Calculated properties

Within r²SCAN+rVV10, LiCl3 (space group P21/m) is found to have a NN Cl–Cl separation of 2.00 angstrom and a minimum Li–Cl interatomic distance of 2.40 angstrom.
Within r2SCAN, CuAl2-type Ta$_2$Ni (space group I4/mcm) is found to have a NN Ni–Ni separation of 2.42 angstrom and a minimum Ta–Ni interatomic distance of 2.62 angstrom.
Ti$_5$PdZn$_4$ (space group Pmmm) was studied in r2SCAN, where its minimum Ti–Zn interatomic distance equals 2.78 angstrom and its minimum Ti–Pd interatomic distance equals 2.79 angstrom.
HfZr$_2$Co$_2$ (space group P4/mbm) was studied in r2SCAN, where its minimum Zr–Co interatomic distance equals 2.68 angstrom and its minimum Hf–Co interatomic distance equals 2.85 angstrom.